DFT results

r2SCAN+rVV10 predicts that CaF2 (111) deposited on TbPO4 (100) has a work of separation of 1.13 J/m², a shortest distance across of 2.16 Å and an interface dipole of -0.558 eV.